Calculated properties

| crystal | symmetry | system | theory | remark | result |
|---|---|---|---|---|---|
| Y<sub>3</sub>Mg<sub>3</sub>Pd<sub>2</sub>Al | P-62m, #189 | - | r2SCAN | - | reflectance (λ = 450 nm) 54 %; reflectance (λ = 550 nm) 64 %; reflectance (λ = 633 nm) 62 %; reflectance (λ = 650 nm) 61 % |
| In3Ga2P5 | P4/mmm | - | PBEsol | - | D<sub>calc</sub> 5.216 g cm⁻³; ⟨d<sub>NN</sub>⟩ 2.477 Å; lattice parameter a 3.503 Å; length of lattice vector c 16.57 Å; average first-shell bond length around the P site 3.252 Å |
| Lu<sub>3</sub>AlO<sub>6</sub> | Cmc2<sub>1</sub>, #36 | - | r2SCAN | signs depend on the cell's orientation | electronic contribution to the Pockels coefficient r<sub>33</sub> 0.25 pm/V; electronic contribution to the Pockels coefficient r<sub>23</sub> -0.08 pm/V; electronic contribution to the Pockels coefficient r<sub>51</sub> -0.17 pm/V; electronic contribution to the Pockels coefficient r<sub>13</sub> -0.17 pm/V; electronic contribution to the Pockels coefficient r<sub>42</sub> -0.08 pm/V |
| TiTaO<sub>4</sub> | P2<sub>1</sub>2<sub>1</sub>2, #18 | - | SevenNet-0 (machine-learned potential) | - | E − E(P21/c ordering) 3.099 meV/atom |
| Zn3MnFe8O16 | P-4m2 | at 300 K | r2SCAN+U | - | lattice contribution to the thermal conductivity parallel to a 18 W/m-K; κ<sub>L</sub> along b 18 W/m-K; κ<sub>L</sub> along c 18 W/m-K |
| Hf<sub>2</sub>MoN<sub>3</sub> | P-6m2, #187 | neutral hafnium-on-molybdenum antisite defect (Hf<sub>Mo</sub>), 48-atom cell | SG4 | - | DOS near E<sub>F</sub> (about ±0.4 eV) 0.487 states/eV per atom |
| Zr<sub>6</sub>SiSb<sub>2</sub> | P-62m, #189 | (10-10)-oriented surface, 19.5 Å film | optPBE-vdW | - | work function Φ 3.95 eV |
| C<sub>12</sub>H<sub>8</sub>FeN<sub>2</sub> | P2<sub>1</sub>/m, #11 | - | HSE06 | - | calculated smallest direct gap 4.37 eV; calculated fundamental gap including spin–orbit effects 4.36 eV |